DFT results

Formula	Symmetry	Method	Remark	Result
GaYCl6	Fm-3m	HSE06	-	volume of the conventional unit cell (32 atoms) 991.8 Å³; volume per atom 30.99 Å³
VRbN2	Fd-3m	HSE06	-	unit cell volume (Z = 8) 553.6 Å³; volume per atom 17.30 Å³
Al2MgSiN4	I-42m	HSE06	-	cell volume (16 atoms) 167.4 Å³
AgBiCu2I6	C2	r2SCAN+rVV10	-	volume of the unit cell (Z = 2) 667.2 Å³; volume per atom 33.36 Å³
SnMnTl2S4	I-42m	N12	-	volume of the unit cell 392.6 Å³; number of formula units Z 2
Cd2OS	Pnma	SOGGA	doubtful: it relaxed to a cell whose proportions differ from the given one's by over 8%	conventional cell volume 289.0 Å³; number of atoms in the cell 16
Ga3InSe6	Cmc21	r2SCAN+rVV10	-	unit cell volume 1012 Å³; number of formula units Z 4
body-centered tetragonal In	-	PET-OMAD-S (machine-learned potential)	doubtful: it relaxed to a cell whose proportions differ from the given one's by over 8%	conventional cell volume (2 atoms) 51.19 Å³; volume per atom 25.59 Å³
TiTaAl6	C2/m	PBEsol	-	volume of the conventional unit cell 249.3 Å³; number of atoms in the cell 16; volume per atom 15.58 Å³
Cd2SbCl	R3m	PBE+D3(BJ)	-	volume of the conventional unit cell (hexagonal axes, Z = 3) 393.3 Å³; volume per atom 32.77 Å³
ZrCu2Li2S4	C2/m	r2SCAN	-	unit-cell volume 307.3 Å³; number of atoms in the cell 18; volume per atom 17.07 Å³
TcOsI4Cl2	C2/m	r2SCAN+rVV10	-	cell volume (16 atoms) 490.4 Å³; volume per atom 30.65 Å³
SnGe4Si7	Cm	r2SCAN	-	volume of the conventional unit cell 528.2 Å³; number of atoms in the cell 24
Fe2TeO6	Cm	r2SCAN+rVV10	-	unit-cell volume (Z = 4) 387.0 Å³; volume per atom 10.75 Å³
Ti5ScN4	Pmmm	r2SCAN	-	conventional cell volume (10 atoms) 118.4 Å³
KAg2Cl3	Immm	PBEsol	-	conventional cell volume 296.1 Å³; number of formula units Z 2
PtNa2Br6	Fm-3m	r2SCAN+rVV10	-	unit cell volume 1028 Å³; number of formula units Z 4; volume per atom 28.55 Å³
Hf2Si	I4/mcm	HSE06	-	unit cell volume 224.1 Å³; number of formula units Z 4
RbNiSe2H	Pnma	r2SCAN+rVV10	-	unit cell volume (20 atoms) 484.0 Å³
LiBO2	P3121	r2SCAN	-	unit-cell volume (Z = 6) 177.8 Å³
Si2CGe	P-4m2	PET-MAD-S 1.6 (machine-learned potential)	-	unit cell volume 59.82 Å³; number of formula units Z 1; volume per atom 14.96 Å³
TaRuRb2O6	Imm2	r2SCAN+rVV10	-	volume of the unit cell (Z = 4) 587.2 Å³
La2Ni5H8	P31m	r2SCAN	-	unit cell volume 153.5 Å³; number of atoms in the cell 15
rock-salt VN	-	PBEsol	-	cell volume (8 atoms) 68.03 Å³
SnTi2N	P63/mmc	r2SCAN	-	cell volume V 116.6 Å³; number of formula units Z 2
ordered PtS0.2Se1.6Te0.2	P3m1	r2SCAN+D3(BJ)	-	volume of the unit cell (15 atoms) 315.7 Å³
MnRbCl4	R-3	r2SCAN	-	unit-cell volume (hexagonal axes) 1504 Å³; number of formula units Z 9; volume per atom 27.85 Å³
MgCu2GeTe4	Pmm2	r2SCAN	-	unit cell volume 228.4 Å³; number of atoms in the cell 8
In3GaN4	Cm	GFN1-xTB (tight binding)	-	unit-cell volume 515.3 Å³; number of formula units Z 4; volume per atom 16.10 Å³
Sn2PbSe2Te	P3m1	r2SCAN	-	unit-cell volume 177.8 Å³; number of atoms in the cell 6
ordered Sn0.75Ge0.25	P3m1	TPSS	doubtful	unit cell volume 131.2 Å³; number of atoms in the cell 4
ZnNbSi	Cmcm	r2SCAN	-	unit cell volume (Z = 4) 185.3 Å³